Simulation summary

Compound; Symmetry; Method; Computed VBM–CBM gap [eV]; lab value
Ta3YO9; P21/m; GW (G₀W₀@r²SCAN); 5.22; -
NaSbSe2; P4122; HSE06 with spin-orbit coupling; 0.97; NaSbSe2 (Fm-3m): band gap 1.3 eV (298 K, approximate)